Computed values

Crystal	Space group	Case	Theory	Remark	Result
Sn₃PtLa₂	Pmm2	-	r2SCAN meta-GGA	-	ħω_p 2.65 eV; rms electron group velocity at E_F 4.05 ×10⁵ m/s; bulk resistivity × electron mean free path 31.5 ×10⁻¹⁶ Ω m²; minimum plasma energy ħω_p 2.24 eV; highest plasma frequency ω_p in any direction 2.95 eV; electrical resistivity times electron mean free path (ρ·λ) for transport along the best axis 26.0 ×10⁻¹⁶ Ω m²
LaNiZnGa	R3m	-	DFT (PBEsol)	-	bulk modulus B_0 82 GPa
LaK₃Sb₂O₆	P3̄m1	-	r2SCAN meta-GGA	-	formation energy per atom -2.15 eV atom⁻¹
C₈H₁₂Cl₂CuN₆	P2₁/c	-	r2SCAN+rVV10	-	electron m* at 4° relative to the a axis 12 m0; electron effective mass m_e* along the b direction 32 m0
ZnCoTiP₃O₁₂	R3c	-	r2SCAN+U	-	shear modulus G 52.4 GPa; modulus of elasticity in tension 140 GPa; ν 0.34; ρ_calc 3.53 g/cm^3; modulus of hydrostatic compression 146 GPa; universal anisotropic index 0.64
Al₂Fe₇	P3̄m1	under 9 GPa pressure	DFT (PBEsol)	-	atomic volume 10.8 Å3/atom
CoNiTe₄	C2/m	-	r2SCAN+rVV10	-	perceptual lightness L* 80; color coordinate a* 1; CIELAB b* (+ yellow, − blue) 3; chroma C* 3
I-42d CdSnP2(100) on I-42d CdSnAs2(100), fit 2	-	-	r2SCAN+rVV10	-	interfacial work of separation 1.61 J/m2; shortest interatomic distance across the interface 2.54 angstrom; interface dipole energy 0.08 eV
PbTa3S6	P63/mcm	-	r2SCAN meta-GGA	-	DOS(E_F) 0.26 per eV per atom
RbTbSe₂(101̄4) covered by MgAl₂Se₄(0001)	-	-	r2SCAN+rVV10	-	interfacial work of separation 0.224 J/m2; shortest interatomic distance across the interface 3.54 angstrom; interface dipole potential 0.0251 eV
Ti2WSn	P4/mmm	-	r2SCAN meta-GGA	-	interband part of Im ε(ω) at a photon energy of 3 eV 20; interband part of Im ε(ω) at a photon energy of 5 eV 13
InN (indium(III) nitride)	-	excess electron self-trapped as a small polaron	r2SCAN meta-GGA	no self-trapped carrier was found	self-trapping energy 0.00 eV